cubic EuF2: theory against experiment

C12. Measurements give 43.4 GPa (fluorite, single crystal, 300 K, ultrasonic) and 50.1 GPa (fluorite, single crystal, 77 K, ultrasonic). Calculations give 51.6 GPa with optB86b-vdW, 46.8 GPa with PBE+D3, 67.7 GPa with LDA, 40.8 GPa with BLYP, 53.5 GPa with r2SCAN, 43.1 GPa with PBE, 45 GPa with HSE06, 45.5 GPa with PBE0, 53.2 GPa with PBEsol, 50.6 GPa with vdW-DF-cx, 46.6 GPa with vdW-DF2, 52.5 GPa with HSEsol, 52.8 GPa with vdW-DF3-opt2 and 50.4 GPa with HSE06+D3.

Transverse speed of sound. Experiment gives 2.208 km/s (fluorite, 300 K, Hill average, ultrasonic pulse). Calculations give 2.26 km/s with r2SCAN.

C44. Measurements give 29.91 GPa (single crystal) and 29.9 GPa (fluorite, single crystal, 300 K, ultrasonic). Calculations give 26.4 GPa with PBE, 30 GPa with PBEsol, 29.4 GPa with HSE06, 29.7 GPa with PBE0, 31.3 GPa with r2SCAN, 32.4 GPa with HSEsol, 24.4 GPa with BEEF-vdW, 28.7 GPa with AM05, 29.6 GPa with vdW-DF3-opt2, 29 GPa with vdW-DF-cx, 26.8 GPa with vdW-DF2, 33.8 GPa with LDA, 32.1 GPa with r2SCAN+rVV10 and 27.4 GPa with PBE+D3.